Within DFT (r2SCAN), Lu(OH)Se (P2_1/m) is found to have an elastic constant (C46) of 17.0 GPa.
the magnesium telluride MgTe (R-3m) was studied in r2SCAN+rVV10 (remark: elastically unstable), where its elastic constant (C11) equals 48.6 GPa, its elastic constant (C12) equals 26.5 GPa, its elastic constant (C13) equals 2.5 GPa, its elastic constant (C33) equals 16.8 GPa, its elastic constant (C44) equals -2.5 GPa and its elastic constant (C14) equals -0.5 GPa.
Within DFT (r2SCAN), Ca2Ga2GeO7 (P2_1) is found to have an elastic constant (C44) of 58.1 GPa, an elastic constant (C55) of 32.2 GPa, an elastic constant (C66) of 13.0 GPa, an elastic constant (C15) of -0.7 GPa, an elastic constant (C25) of -1.3 GPa and an elastic constant (C35) of -2.6 GPa.
intermetallic La3AuAl3Sn2 (P-62m) was studied in DFT (r2SCAN), where its elastic constant (C11) equals 76.2 GPa, its elastic constant (C12) equals 60.3 GPa, its elastic constant (C13) equals 49.9 GPa, its elastic constant (C33) equals 130 GPa and its elastic constant (C44) equals 58.6 GPa.
Within DFT (r2SCAN), the chromium iron boride CrFe2B4 (Immm) is found to have an elastic constant (C44) of 221 GPa, an elastic constant (C55) of 186 GPa and an elastic constant (C66) of 203 GPa.
intermetallic NbCoNiIn (F-43m) was studied in DFT (r2SCAN), where its elastic constant (C11) equals 232 GPa, its elastic constant (C12) equals 141 GPa and its elastic constant (C44) equals 103 GPa.
the cobalt gallium germanide CoGaGe (F-43m) was studied in DFT (r2SCAN), where its elastic constant (C11) equals 191 GPa, its elastic constant (C12) equals 117 GPa and its elastic constant (C44) equals 50.7 GPa.
intermetallic Sc3RhZn (Cmcm) was studied in DFT (r2SCAN), where its elastic constant (C11) equals 141 GPa, its elastic constant (C12) equals 63.8 GPa, its elastic constant (C13) equals 64.2 GPa, its elastic constant (C22) equals 108 GPa, its elastic constant (C23) equals 71.2 GPa and its elastic constant (C33) equals 142 GPa.
the calcium platinum nitride Ca4PtN (C2/c) was studied in DFT (r2SCAN), where its elastic constant (C46) equals 2.7 GPa.
Within r2SCAN+rVV10, the potassium antimonide KSb2 (C2/m) is found to have an elastic constant (C46) of -0.3 GPa.
Within r2SCAN+rVV10, Sr8N4S (F-43m) is found to have an elastic constant (C11) of 46.3 GPa, an elastic constant (C12) of 41.5 GPa and an elastic constant (C44) of 20.2 GPa.
Within r2SCAN+U, Mn3O5F (C2/m) is found to have an elastic constant (C46) of 37.9 GPa.